Q: What does r²SCAN+U give for monoclinic Sn3MoF9 (Cc)?
A: The magnetic moment per formula unit is 3.00 μB.

Task: estimate the HSE06 result for cubic Ba2PaVO6 (Fm-3m).
Answer: magnetic moment per formula unit 0.00 μB

Q: What does r2SCAN give for delafossite CoPdO2 (R-3m)?
A: The magnetic moment per formula unit is 0.00 μB.

Task: estimate the r2SCAN result for YSc2HfS6 (R3).
Answer: magnetic moment per formula unit 0.88 μB

Task: estimate the r2SCAN result for monoclinic Li2CdGeO4 (Pc).
Answer: magnetic moment per formula unit 0.00 μB

Q: What does r2SCAN give for W2MnFe3 (P63/mmc)?
A: The magnetic moment per formula unit is 2.13 μB.

Task: estimate the r2SCAN result for rhombohedral Ti3WN5 (R3m).
Answer: magnetic moment per formula unit 0.00 μB

Task: estimate the PBEsol result for Rb2CdIn4As (P4mm).
Answer: magnetic moment per formula unit 0.00 μB

Task: estimate the r²SCAN+rVV10 result for Mg2MnI3Br3 (P1) (remark: another spin order may be lower).
Answer: magnetic moment per formula unit 5.00 μB

Task: estimate the BLYP result for Zn2AlIn2MnS8 (C2/m) (remark: another spin order may be lower).
Answer: magnetic moment per formula unit 4.00 μB

Task: estimate the r²SCAN+D4 result for orthorhombic Cd3Se2Br2 (Pmc21).
Answer: magnetic moment per formula unit 0.00 μB

Q: What does r2SCAN give for tetragonal Mn3Fe3Sn2N2 (P-4m2) (remark: another spin order may be lower)?
A: The magnetic moment per formula unit is 14.97 μB.

Q: What does r2SCAN give for Ti4Co5Ni (P4/mmm)?
A: The magnetic moment per formula unit is 5.52 μB.

Q: What does PBEsol give for orthorhombic WTi2VO8 (Cmmm) (remark: not the ground state)?
A: The magnetic moment per formula unit is 2.67 μB.

Q: What does MS-B86bl give for cubic TaCo2Ga (Fm-3m)?
A: The magnetic moment per formula unit is 2.0 μB.

Task: estimate the HSE06 result for tetragonal Fe3Ni4Al (I4/mmm) (remark: doubtful: the cells may be in different spin or electronic states, so their differences needn't come from the stated change).
Answer: magnetic moment per formula unit 11.09 μB

Q: What does r2SCAN give for trigonal Mo4PdAu3C2 (P-3m1)?
A: The magnetic moment per formula unit is 0.00 μB.

Q: What does WC give for UPt4Cd (F-43m) (remark: not the ground state)?
A: The magnetic moment per formula unit is 1.56 μB.

Task: estimate the revPBE result for orthorhombic BaPbRu2O6 (Imm2) (remark: another spin order may be lower).
Answer: magnetic moment per formula unit 3.83 μB

Q: What does r2SCAN give for orthorhombic Ba2BiF (Pnma)?
A: The magnetic moment per formula unit is 0.00 μB.

Q: What does r2SCAN give for hexagonal TmTa2B6 (P6/mmm) (remark: 4f moments left out)?
A: The magnetic moment per formula unit is 0.00 μB.

Q: What does r2SCAN give for monoclinic Ca2FeIrO6 (C2/m)?
A: The magnetic moment per formula unit is 0.00 μB.

Q: What does LDA give for tetragonal TiAg2Pt (P4/mmm) (remark: another spin order may be lower)?
A: The magnetic moment per formula unit is 0.84 μB.

Q: What does r²SCAN+rVV10 give for BaTh3As4 (R-3m)?
A: The magnetic moment per formula unit is 0.00 μB.